DFT results

Crystal  Space group  Method  Result
Gd15Bi16InO48  R3  r2SCAN meta-GGA  calculated energy band gap 2.99 eV
CsNiI3  P63/mmc  HSE06 hybrid DFT  high-frequency dielectric constant ε∞ 4.17; RI 2.04; birefringence δ 0.101; R (below Eg) 0.117; optical polarizability 22.7 Å³ per formula unit